[PBEsol] hexagonal Ca2Pd3Sb [P63/mmc, hexagonal]: cell volume (Z = 2) = 234.5 Å³, volume per atom = 19.54 Å³
[PBE] zinc-blende CdTe [F-43m]: cell volume (Z = 4) = 287.2 Å³, volume per atom = 35.89 Å³
[LDA] trigonal CrCdInF6 [P312, trigonal] (remark: doubtful: it relaxed to a cell whose proportions differ from the given one's by over 8%): cell volume = 142.6 Å³, number of atoms in the cell = 9
[r2SCAN+rVV10] Cu3VSe4 [P-43m]: cell volume = 169.3 Å³, number of formula units Z = 1, volume per atom = 21.16 Å³
[r2SCAN] hexagonal MnZn3 [P63/mmc, hexagonal]: cell volume = 111.8 Å³, number of atoms in the cell = 8, volume per atom = 13.98 Å³
[PBEsol] tetragonal Sc3InAlN5 [I4mm, tetragonal]: cell volume = 220.6 Å³, number of formula units Z = 2, volume per atom = 11.03 Å³
[PET-OMAD-S+D3(BJ) (machine-learned potential)] monoclinic CdMg2Zn2S2Te3 [Cm, monoclinic]: cell volume = 520.0 Å³, number of formula units Z = 2
[r2SCAN+rVV10] tetragonal TiNbN [P4/nmm, tetragonal]: cell volume = 76.12 Å³, number of formula units Z = 2
[MACE-MPA-0 (machine-learned potential)] tetragonal Mn2AlIn [P4/mmm, tetragonal] (remark: doubtful: it relaxed to a cell whose proportions differ from the given one's by over 8%): cell volume (4 atoms) = 61.47 Å³, volume per atom = 15.37 Å³
[rVV10] trigonal GeV3C3Sn [P3m1, trigonal]: cell volume = 121.6 Å³, number of atoms in the cell = 8, volume per atom = 15.20 Å³
[r2SCAN+U] monoclinic Na2NiIO6 [C2/c, monoclinic]: cell volume = 470.8 Å³, number of atoms in the cell = 40, volume per atom = 11.77 Å³
[PBEsol] orthorhombic LiAgSe [Cmme, orthorhombic]: cell volume (Z = 4) = 253.1 Å³, volume per atom = 21.09 Å³